{"compound": "intermetallic Sc2Ru3Al", "space_group": "Cmmm", "method": "PET-MAD-S 1.6 (machine-learned potential)", "remark": "without LO-TO splitting", "maximum zone-center phonon frequency (no LO-TO splitting) [cm-1]": 310}
{"compound": "intermetallic Mg2NiCu", "space_group": "P4/mmm", "method": "DFT-r2SCAN", "reflectivity for light of wavelength 450 nm [%]": 66, "reflectivity for light of wavelength 550 nm [%]": 61, "reflectivity for light of wavelength 633 nm [%]": 61, "reflectivity for light of wavelength 650 nm [%]": 62}
{"compound": "YCd4O(BO3)3", "space_group": "Cm", "system": "on the r2SCAN structure", "method": "an optimally tuned hybrid with spin-orbit coupling", "calculated VBM–CBM gap [eV]": 4.65}
{"compound": "intermetallic Ag4ZnGa4", "space_group": "I4/mmm", "method": "DFT-r2SCAN", "principal component of the electric field gradient at the silver site [×10²¹ V/m²]": 1.25, "ηQ(Ag)": 0.41, "principal component of the electric field gradient at the zinc site [×10²¹ V/m²]": -1.92, "ηQ(Zn)": 0.00, "unsigned quadrupole coupling constant (QCC) of Zn [MHz]": 5.67, "highest NQR transition frequency for Zn [MHz]": 1.70}